compound  space group  functional  result
ScAgZn2  #225  optB88-vdW  cell volume (16 atoms) 263.9 Å³; volume per atom 16.50 Å³
U4Rh7Sb6  Im-3m  DFT (PBE)  cell volume (Z = 2) 690.5 Å³; volume per atom 20.31 Å³